## CuDyOSe (space group P4/nmm), conduction electrons
r²SCAN + SOC results
max. power factor/τ (Seebeck magnitude ≥ 100 μV/K, T = 600 K): 5.7 ×10¹⁰ W/(m K² s)

## ZrSr$_2$N$_2$ (space group P$\bar{3}$m1)
vdW-DF-cx results
formation energy: -1.2 eV atom⁻¹

## GeSe (space group P63mc)
r²SCAN+rVV10 results
single-layer strain on separation from the parent crystal: -3.8 %
interlayer spacing in the crystal: 3.89 angstrom
minimum interatomic separation between neighbouring layers: 2.91 angstrom

## aluminum nitride (11$\bar{2}$0) covered by TiRu(110)
r²SCAN+rVV10 results
remark: this method failed a lab check: work of separation
work of separation W$_{sep}$: 2.83 J/m²

## GaAuCu$_2$ (space group P4/mmm)
r2SCAN results
density of states at the Fermi level: 0.28 per eV per atom

## In$_3$AgZr$_5$ (space group P6$_3$/mcm)
r2SCAN results
Zr 4d projected DOS at the Fermi level (states/eV per Zr atom): 1.42
Ag 4d projected DOS at the Fermi level (states/eV per Ag atom): 0.066
In 5s projected DOS at the Fermi level (states/eV per In atom): 0.012
In 5p projected DOS at the Fermi level (states/eV per In atom): 0.26

## C$_{10}$H$_7$BF$_2$N$_2$O$_2$ (space group P$\bar{1}$)
r²SCAN+rVV10 results
E_above_hull: 260 meV per atom
E$_{coh}$ per atom: 5.38 eV atom⁻¹
mass density: 1.68 g/cm³

## Hg3ZnTe4 (space group I-42m)
r²SCAN+rVV10 results
K$_0$: 45 GPa

## AuPd$_9$La$_2$ (space group P4/mmm)
r2SCAN results
C11: 167 GPa
C12: 107 GPa
C13: 113 GPa
C33: 172 GPa
C44: 51.9 GPa
C66: 44.5 GPa

## Sr$_4$SeS$_3$ (space group C2/m), sulfur-site fluorine, 4i site, fractional coordinates 0.25, 0, 0.75, growth regime where this defect forms most readily
r²SCAN+rVV10 with HSE06 band edges results
midgap formation energy: -0.33 eV

## Al$_2$AgPdLa (space group P4/nmm)
r2SCAN results
cell volume per atom: 21 A^3/atom

## VF$_2$Cl$_2$ (space group P2/c), 4.5 GPa
rVV10 results
remark: without LO-TO splitting
highest-frequency Γ mode without LO–TO splitting: 595 cm-1

## Ir$_5$Ni (space group Pmmn)
r2SCAN results
worst-axis ρ$_{0λ}$: 9.36 ×10⁻¹⁶ Ω m²

## ZnRuFe$_2$N (space group P4/mmm)
r2SCAN results
optical absorption per unit volume of a small spherical particle in water between 400 and 700 nm: 15 μm²/μm³
optical absorption per unit volume of a small spherical particle in water between 700 and 1350 nm: 4.6 μm²/μm³

## Au$_5$HfMg$_4$ (space group P4/mmm)
r2SCAN results
magnetization: 0.033 T
P(E$_F$): 12 %

## NiCrV$_4$ (space group P4/mmm)
HSEsol results
frequency of the lowest Γ-point optical mode (negative values denote imaginary frequencies): 83.95 cm-1

## zinc oxide (ZnO) (space group I4/m), (110)-oriented surface, 17.4 Å thick
HSEsol results
valence band maximum below the vacuum level: 6.8 eV
expt.: ZnO (P63mc): surface ionisation energy = 7.92 eV

## In$_2$Au$_2$Sr (space group P4/nmm)
r2SCAN results
density of states at the Fermi level: 0.43 per eV per atom

## Mg$_3$CaSr$_3$ (space group Cmmm)
r2SCAN results
ε$_1$ at 633 nm: -6.6
ε$_2$ at 633 nm: 6.2

## SnPtSc (space group P$\bar{6}$2m)
HSE06 results
computed E$_{gap}$: 0.0 eV

## Pb$_4$AuRb$_3$ (space group Pmmn)
r2SCAN results
Pb 6p PDOS per atom integrated over occupied states: 2.8
DOS-weighted average of E − E$_{VBM}$ over occupied Pb 6p states: -1.48 eV

## PdNi$_3$ (space group I4/mmm), lattice fixed to that of Pt$_3$Pd
r2SCAN results
remark: doubtful: the run may have ended in a false, metastable or unconverged electronic or spin state
frequency of the lowest Γ-point optical mode (negative values denote imaginary frequencies): -275.5 cm-1

## NbAu$_3$SeTe$_3$ (space group R3m)
HSE06 results
computed E$_g$ (direct): 1.921 eV
direction-averaged hole mass m$_h$ (harmonic mean): 0.316 m₀

## Ga$_2$Pt$_2$PdY (space group P$\bar{3}$m1)
r2SCAN results
EFG tensor eigenvalue V$_{zz}$ for Ga: 9.29 ×10²¹ V/m²
η$_Q$(Ga): 0.00
Ga NQCC (absolute value): 38.4 MHz
highest Ga NQR frequency: 19.2 MHz